{"formula": "hexagonal ordered FeSn0.5Ge0.5", "sg": "P6mm, No. 183", "xc": "r2SCAN meta-GGA", "remark": "the magnetic order is undecided", "largest atomic moment [μB]": 2.62, "magnetisation [T]": 0.00, "size of the spin polarisation at Fermi level [%]": 0.00, "lead of parallel spins over the best other order [meV per magnetic atom]": -2}
{"formula": "tetragonal Cs2MnF5", "sg": "P4/mmm, No. 123", "xc": "r²SCAN+U", "largest atomic moment [μB]": 3.29, "magnetisation [T]": 0.00, "lead of parallel spins over the best other order [meV per magnetic atom]": -38}